According to r²SCAN+rVV10, BaNiNpSe3 (barium nickel neptunium selenide) in Cmcm has a magnetic moment at the Ni site of -0.66 μ_B and a magnetic moment at the Np site of 3.49 μ_B. At the r²SCAN+U level, SrAmVO4 (strontium americium vanadium oxide) in I4mm shows a magnetic moment at the Am site of 5.69 μ_B and a magnetic moment at the V site of 1.27 μ_B. According to r²SCAN, Ir2NpB2C in I4/mmm has a magnetic moment at the Np site of 3.31 μ_B, a magnetic moment at the Ir site of -0.06 μ_B and a magnetic moment at the C site of -0.09 μ_B. According to r²SCAN, Ti3Co2Rh in P4/mmm has a magnetic moment at the Co site of 1.49 μ_B and a magnetic moment at the Rh site of 0.11 μ_B. At the r²SCAN level, CeEuCu4Si4 in P4/mmm shows a magnetic moment at the Ce site of -0.75 μ_B and a magnetic moment at the Eu site of 6.66 μ_B. According to r²SCAN, CuTi2O10P2 in P21/c has a magnetic moment at the Cu site of 0.70 μ_B. According to r²SCAN+rVV10, RbAgPuCl6 (rubidium silver plutonium chloride) in P-31c has a magnetic moment at the Pu site of 3.88 μ_B. According to r²SCAN, Ca2NpO5 (calcium neptunium oxide) in C2/c has a magnetic moment at the Np site of 0.98 μ_B. According to r²SCAN, double perovskite NbEuBa2O6 in Fm-3m has a magnetic moment at the Eu site of 5.90 μ_B. At the r²SCAN+rVV10 level, NaTlNbCl6 (sodium thallium niobium chloride) in P-31c shows a magnetic moment at the Nb site of 0.63 μ_B. At the r²SCAN+U+rVV10 level, Cs3Fe2Cl8 (cesium iron chloride) in C2/m shows a magnetic moment at the Fe site of 3.73 μ_B. According to r²SCAN, Sr2ScNi9 in R-3m has a magnetic moment at the Sr site of -0.04 μ_B and a magnetic moment at the Sc site of -0.13 μ_B.